[rev-vdW-DF2] NiSb2Te4 [R-3m]: unit cell volume (hexagonal axes) = 579.1 Å³, number of atoms in the cell = 21